DFT results

monoclinic TiMn2F8 (C2/m) by r2SCAN+U → magnetic ordering temperature in the mean-field approximation 19 K, Curie–Weiss temperature -7.8 K, magnon band width 2.5 meV, maximum spin wave speed c_max 0.76 km/s